r2SCAN+rVV10 predicts that Sb4Te3 [R-3m] has a −ε′/ε″ (633 nm) of 0.13, a fraction of incident sunlight absorbed by an opaque specimen of 32 %, a daylight transmittance of a 10 nm film of 8 %, a width of the photon-energy range with hyperbolic dispersion of 0.00 eV and a mean imaginary dielectric constant ε₂ due to interband transitions at wavelengths of 800 to 2500 nm of 42.